DFT results

Task: estimate the PET-OMat-S (machine-learned potential) result for Mg3CuAl3Ge2 [P-62m].
Answer: volume 17.7 Å³/atom